We ran r2SCAN+rVV10 on (NO2)OsF6 (No. 65) and found that its formation energy is -1.49 eV/atom.

We ran r2SCAN meta-GGA on PtSe (No. 221) and found that its formation energy is -0.24 eV/atom.

We ran r2SCAN meta-GGA on RbGa(SeO3)(SeO4) (No. 166) and found that its formation energy is -1.30 eV/atom.

When La2MgAg3Ga4 (No. 115) is calculated with r2SCAN meta-GGA, the formation energy is -0.44 eV/atom.